DFT results

orthorhombic TaB (tantalum monoboride) in Cmcm, orthorhombic, boron diffusion via vacancies, path: the easiest by r²SCAN on a learned potential's paths → migration barrier 1.59 eV
orthorhombic strontium indium phosphide Sr3InP3 in Pnma, orthorhombic by r²SCAN+rVV10 → dNN(In–P) 2.59 angstrom, dNN(Sr–P) 3.01 angstrom
hexagonal LuHI2 in P63/mmc, hexagonal, -0.8% strain applied along the [11-20] axis by HSE06+D3 (remark: doubtful: the cell may not be fully relaxed) → lattice parameter c 15.82 angstrom, volumetric mass density 6.838 g/cm^3, average lateral strain 0.324 %
rhombohedral lithium silver germanide Li2AgGe in R-3m, rhombohedral by r2SCAN → occupation n_4d per Ag atom 9.8, mean energy of the filled silver 4d states measured from the Fermi level -5.22 eV, occupation n_4s per Ge atom 1.5, mean energy of the filled germanium 4s states measured from the Fermi level -8.57 eV, occupation n_4p per Ge atom 3.7, mean energy of the filled germanium 4p states measured from the Fermi level -2.58 eV
Cs2PbCl6(110) (Fm-3m)/ZnS(110) (F-43m) by r²SCAN+rVV10 → ideal work of separation 0.314 J/m², minimum interfacial distance 2.48 angstrom, interfacial dipole -0.447 eV
Ce5SmN6 in C2/m by r2SCAN → net magnetisation (Sm-4f moments not included) 3.28 μB per formula unit, magnetic polarization J without the 4f moments of samarium 0.20 T, P(EF) in % without the 4f magnetic moments on Sm 70
two-layer pseudowollastonite (monocalcium silicate) by r²SCAN with HSE06 band edges (remark: only lower bounds) → p-type doping limit above the VBM 1.14 eV, n-type doping limit below the CBM 0.93 eV
rhombohedral GeSe (germanium monoselenide) in R-3m, rhombohedral by HSE06+SOC → intrinsic σ/τ at room temperature 0.049 ×10¹⁸ per Ω m s, intrinsic σ/τ at 600 K 1.0 ×10¹⁸ per Ω m s, intrinsic σ/τ at 900 K 3.4 ×10¹⁸ per Ω m s
tetragonal Mn-Pt-Ni compound MnPtNi2 in P4/mmm, tetragonal, at p = 2.5 GPa by PBEsol → cell volume per atom 12.0 Å³/atom
UNi2Ge2 in I4/mmm, (001) surface, ending in half a plane of U over Ge by r2SCAN → U magnetic moment (topmost sites, within atomic spheres) 2.45 Bohr magnetons
Ba2Pt4AgGa3 in P-4m2 by r2SCAN → modulus of elasticity in shear 16.4 GPa, E-modulus 46.6 GPa, Poisson's ratio 0.42, volumetric mass density 10.7 g/cm^3, B 93.9 GPa, universal anisotropy factor AU 3.6
tetragonal La-Au-In-Al compound La2Au3InAl4 in P-4m2, tetragonal by r2SCAN → occupation n_5d per La atom 2.2, mean energy of the filled lanthanum 5d states measured from the Fermi level -2.16 eV, occupation n_4f per La atom 0.1, mean energy of the filled lanthanum 4f states measured from the Fermi level -1.78 eV, occupation n_5d per Au atom 9.5, mean energy of the filled gold 5d states measured from the Fermi level -5.41 eV
orthorhombic IrGeP in Pmn21, orthorhombic, holes by r²SCAN+SOC (remark: The undoped crystal's own electrons and holes change the coefficient by 10 μV/K or more up to 10¹⁸ per cm³ at 300 K, up to 10¹⁹ at 600 K and up to 10²⁰ at 900 K, and the second set's often at heavier doping and lower temperature too. Those values hang on the gap, and on giving electrons and holes the same relaxation time. r2SCAN usually makes a gap too narrow. HSE06 gives these bands a gap of 0.45 eV) → maximum PF/τ at room temperature with a Seebeck coefficient of at least 100 μV/K in magnitude 18 ×10¹⁰ W/(m K² s)
monoclinic yttrium zinc silicide YZn11Si in C2/m, monoclinic by r2SCAN → nearest-neighbour Zn–Zn distance 2.51 angstrom, dNN(Zn–Si) 2.56 angstrom, dNN(Y–Zn) 3.10 angstrom
KInSn2Br6 in C2/c by r²SCAN+rVV10 → mean Bader effective charge QB of K 0.85 e, mean Bader effective charge QB of In 0.75 e, mean Bader effective charge QB of Sn 1.17 e, mean Bader effective charge QB of Br -0.66 e
trigonal zirconium niobium tin carbide ZrNb3Sn2C2 in P3m1, trigonal by r2SCAN → zz component of the Zr electric-field-gradient tensor in its principal axis system 3.85 ×10²¹ V/m², asymmetry parameter of the electric field gradient at Zr 0.00, magnitude of CQ(Zr) 16.4 MHz, Zr NQR frequency ν_NQR (highest line) 4.92 MHz
rhombohedral thallium terbium selenide TlTbSe2 in R-3m, rhombohedral by r²SCAN+rVV10 (remark: 4f levels left out) → ∂Eg/∂p -111 meV/GPa, computed band gap volume deformation potential 5.13 eV, computed direct-gap volume deformation potential aV 1.15 eV, B 46.1 GPa
Sr5V3O12Cl in P63/m by r2SCAN → highest polar LO phonon frequency 913 cm^-1
orthorhombic yttrium silver germanide Y2AgGe6 in Amm2, orthorhombic by SevenNet-l3i5 (machine-learned potential) (remark: without LO-TO splitting) → highest-frequency Γ mode without LO–TO splitting 221 cm^-1
orthorhombic ordered Sb2Se1.5S1.5 in Pmc21, orthorhombic, neutral V_S center, 2b position, fractional coordinates (0.5, 0.45, 0.27), sulfur-rich conditions by r²SCAN+rVV10 → formation energy without structural relaxation 2.14 eV, variation of the total magnetic moment 0.0 Bohr magnetons
amorphous silicon boron oxide (B/(Si+B) = 0.28) by r²SCAN+rVV10 (remark: a learned potential made the glass; the cells have voids) → ion-clamped dielectric constant 2.13, zero-frequency dielectric constant 3.65
trigonal lithium lanthanum beryllium hydride LiLaBe2H8 in P-3, trigonal by r2SCAN → magnitude of CQ(La) 50.5 MHz, La NQR frequency ν_NQR (highest line) 10.8 MHz, zz component of the Be electric-field-gradient tensor in its principal axis system 0.49 ×10²¹ V/m², asymmetry parameter of the electric field gradient at Be 0.00, magnitude of CQ(Be) 0.627 MHz, Be NQR frequency ν_NQR (highest line) 0.313 MHz
Li2CdGeS4 in Pmn21 by HSE06 → computed energy band gap 3.46 eV; vs experimental value: band gap 3.1 eV
RhF3 in R-3c, interstitial Cu, in the growth that favours it most by r²SCAN with HSE06 band edges → formation energy at the VBM for charge state +1 0.83 eV